We ran PET-MAD-S 1.6+D3(BJ) (machine-learned potential) on cinnabar (HgS) (+1.6% biaxial strain in the (11-20) plane, other dimensions held) and found that its E_strain is 2.435 meV/atom and its direction-averaged in-plane stress σ_ip (positive for tension) is 0.946 GPa.

We ran r²SCAN on Ir2CoLa8 (C2/m) and found that its electronic density of states at the Fermi level N(E_F) is 0.80 per eV per atom.

We ran r2SCAN shifted to the HSE06 gap on PbBe2(PO4)2 (P21/c) and found that its index of refraction at 589 nm for light polarized 14° from the c-axis is 1.73, its real part of the refractive index for E ∥ b at 589 nm is 1.74 and its refractive index at 589 nm for light polarized at 14° to a is 1.75.

We ran r2SCAN with HSE06 band edges on GaZnON (Pca2_1) and found that its p-type pinning energy E_pin(p) − E_VBM is 1.91 eV and its n-type doping limit below the CBM is -0.43 eV.

When MnRb4Br6 (R-3c) is calculated with HSE, the calculated smallest direct band-gap energy E_g,dir is 4.93 eV.

We ran r²SCAN on ZnMnY4 (P-1) and found that its electric field gradient V_zz at Mn is -0.64 ×10²¹ V/m², its manganese electric field gradient (EFG) asymmetry parameter is 0.59, its Mn quadrupolar coupling constant C_Q (absolute value) is 5.07 MHz, its highest NQR transition frequency for Mn is 1.44 MHz, its electric field gradient V_zz at Zn is -2.33 ×10²¹ V/m² and its zinc electric field gradient (EFG) asymmetry parameter is 0.17.

When ordered In0.5Sc0.5N (I-42d) (on the lattice of InGaN2) is calculated with evGW0@r2SCAN, the calculated band-gap energy is 3.20 eV.

We ran r2SCAN+rVV10 on InHgNaCl6 (P-31c) and found that its ⟨q_Bader⟩(Na) is 0.89 e, its ⟨q_Bader⟩(Hg) is 0.98 e, its ⟨q_Bader⟩(In) is 1.76 e and its ⟨q_Bader⟩(Cl) is -0.60 e.

We ran r2SCAN+rVV10 on a film of orthorhombic ScGe2 (010) on tetragonal Ba2SnO4 (001) (remark: this method failed a lab check: work of separation) and found that its interfacial work of separation is 0.953 J m-2.

When PdPt2Ge (C2/m) is calculated with HSE, the calculated E_gap with SO coupling is 0.00 eV.

When Ca2Ru3O8 (C2/m) is calculated with r²SCAN, the ΔE_hull is 35 meV/atom, the cohesive energy is 5.36 eV atom⁻¹ and the density is 5.11 g cm⁻³.

When In2CaO4 (Cmcm) is calculated with r²SCAN, the lowest optical-branch frequency at the BZ center (negative for an imaginary mode) is 54.38 cm^-1.

When GaLa2Si2 (C2/m) is calculated with r²SCAN, the E_f is -0.77 eV atom⁻¹.

When ZrHgRb2Cl6 (R-3) is calculated with r2SCAN+rVV10, the chlorine 3p band centre (filled states only, valence band top at zero) is -2.73 eV.

When the (0001) D019 GaFe3 surface (outermost layer GaFe3, subsurface GaFe3) is calculated with r²SCAN, the tensile surface stress τ averaged over in-plane directions is 2.1 N/m.

We ran r²SCAN on Mg2ZrPt (F-43m) and found that its Zr 4d PDOS per atom integrated over occupied states is 3.7, its zirconium 4d band centre (filled states only, valence band top at zero) is -1.69 eV, its Pt 5d PDOS per atom integrated over occupied states is 9.0 and its platinum 5d band centre (filled states only, valence band top at zero) is -3.40 eV.